Calculations on Na7Fe3O10 (C2/m, No. 12) with r2SCAN+U yield a unit-cell volume of 433.2 Å³ and a number of atoms in the cell of 40.
Calculations on Cu2HgSiTe4 (Pmn21, No. 31) with SevenNet-l3i5 (machine-learned potential) yield a unit-cell volume (16 atoms) of 461.2 Å³.
With r²SCAN, we obtain for CdMg3Se3Te (R3m) a unit-cell volume (hexagonal axes) of 686.2 Å³ and a number of formula units Z of 3.
Calculations on GeSe (P3m1, No. 156) with r2SCAN+rVV10 yield a unit-cell volume of 52.65 Å³ and a number of atoms in the cell of 2.